Simulation summary

formula, symmetry, case, theory, remark, result, experiment
kieserite-type FeSO4·H2O, -, -, LAK, -, isotropic shear modulus 22.6 GPa; isotropic Young's modulus 59.6 GPa; isotropic Poisson's ratio 0.317; elastic constant C11 128 GPa; elastic constant C12 62.3 GPa; elastic constant C13 37.4 GPa, -
Ag3In4Sn, P3m1, "neutral Sn-on-Ag antisite (site 1 of 3), 32-atom cell, from the pure elements", DFT-HSE06, doubtful: it includes the strain energy of another functional's geometry, formation energy 0.21 eV, -
Cs2PbGeO4, "Pmmn, no. 59", -, r²SCAN shifted to the HSE06 gap, -, refractive index at long wavelengths 1.88; electronic permittivity 3.55; refractive index at 589 nm 1.93; birefringence at long wavelengths 0.042; birefringence at 589 nm 0.049; Abbe number 24, -
ZnPt3O7, "Pmn2_1, no. 31", -, r²SCAN+U, -, bulk modulus 174 GPa, -
EuTl2, "P6_3/mmc, no. 194", europium-151 Mössbauer spectra, DFT-r2SCAN, -, isomer shift against EuF3 (Eu) -11.3 mm/s; quadrupole coupling (Eu) -0.18 mm/s, -
Y2In4O9, "Cm, no. 8", -, DFT-HSE06, -, calculated band gap 3.05 eV, -
NaZr2AsTe2, "R-3m, no. 166", -, BEEF-vdW, -, density of states within about 0.2 eV of the Fermi level 0.331 states/eV per atom, -
ordered Sn0.5Ge0.4Si0.1, "Imm2, no. 44", 4 GPa, DFT-r2SCAN, -, lattice constant a 4.217 Å; lattice constant b 4.220 Å; lattice constant c 29.95 Å; density 5.683 g/cm³; mean distance to the nearest neighbour 2.561 Å; shortest distance from Sn to its first shell of neighbours 2.590 Å, -
AgTaMo2S6, "Cmc2_1, no. 36", -, r²SCAN+rVV10, -, formation energy -0.95 eV/atom, -
Sc2ZrN3, Immm, -, "r²SCAN, harmonic", -, "lowest optical phonon at Γ (negative if imaginary) by r2SCAN 211 cm⁻¹; highest phonon at Γ without the LO shift by r2SCAN 557 cm⁻¹; lowest phonon among the waves that double the cell (negative if imaginary) by r2SCAN 132 cm⁻¹; most imaginary phonon (negative, or 0 if there is none) by r2SCAN 0 cm⁻¹; top of the phonon spectrum by r2SCAN 616 cm⁻¹; mean phonon frequency by r2SCAN 372 cm⁻¹", -
vanadium fluorophosphate, "P-1, no. 2", -, r²SCAN+U, -, energy above hull 6 meV/atom; density 3.29 g/cm³, -
rubidium tribromide, "P-1, no. 2", -, GW (G0W0@PBE), -, calculated band gap 3.92 eV, -
Au2BrI, P-421m, -0.5% uniaxial strain along [110], rVV10, -, volume 30.4 Å³/atom, -
C5H10N2O, "Cc, no. 9", -, r²SCAN+rVV10, -, mean phonon frequency (C) 831 cm-1; mean phonon frequency (H) 1634 cm-1; mean phonon frequency (O) 382 cm-1; mean phonon frequency (N) 749 cm-1, -
CuAu-ordered copper indium sulfide, "P-4m2, no. 115", -, DFT-r2SCAN, -, density 4.75 g/cm³; energy above competing phases -42 meV/atom; cohesive energy 3.68 eV/atom, "CuInS2 (chalcopyrite, I-42d): density 4.74 g/cm³ (298 K)"
La2PBr2, "P-3m1, no. 164", -, vdW-DF-C09, -, calculated band gap 0.00 eV, -
YBiRu2O7, "Imma, no. 74", -, r²SCAN shifted to the HSE06 gap, -, refractive index at long wavelengths 3.21; electronic permittivity 10.3; refractive index at 589 nm 2.39; birefringence at long wavelengths 0.264; birefringence at 589 nm 0.531; onset of direct absorption at 1 per μm 1.56 eV, -
SrSnTa2O7, "I-4m2, no. 119", -, DFT-r2SCAN, -, powder d 2.32 pm/V; largest d with pump and harmonic polarised alike 3.17 pm/V; Miller ratio 0.035 pm/V, -
Ta2V2CN3, "Pmm2, no. 25", -, MACE-MPA-0 (machine-learned potential), -, lowest optical phonon at the zone centre (negative if imaginary) 76.02 cm⁻¹, -
Ni2VSe4, "C2/m, no. 12", -, DFT-r2SCAN, -, mean Bader charge (Ni) 0.58 e; mean Bader charge (V) 1.37 e; mean Bader charge (Se) -0.63 e, -
CoPtNi2(100) surface, "I4/mmm, no. 139", film 3.6 angstroms in thickness, optB88-vdW, doubtful: it includes the strain energy of another functional's geometry, surface energy 2.47 J/m2, -
CdP2, Pna21, "Sc substituting for Cd, 1 in 16", DFT-HSE06, doubtful: it includes the strain energy of another functional's geometry, substitution energy -0.64 eV, -
Ti3Mn2Rh, "P4/mmm, no. 123", -, DFT-r2SCAN, -, interband ε2 (3 eV) 26; interband ε2 (5 eV) 12, -
CaCuGe2, Cmcm, (100) surface, DFT-r2SCAN, -, work function 3.71 eV, -